DFT results

At the r²SCAN with HSE06 band edges level, substitutional nitrogen on the oxygen site (N_O) in monoclinic Ba₂BiO₆Ta (Wyckoff position 8j (0.03, 0.27, 0.31), chemical potential limit giving the lowest defect formation energy) (remark: The perfect crystal gains by a distortion that a defect or a carrier set off in another calculation, so it is probably unstable at 0 K, and these numbers are for the undistorted form) shows a formation energy with the Fermi level at midgap of 2.41 eV.